{"formula": "C15H14Br2N2O3", "sg": "P-1", "xc": "r2SCAN+rVV10", "C–Br nearest-neighbor distance [Å]": 1.90}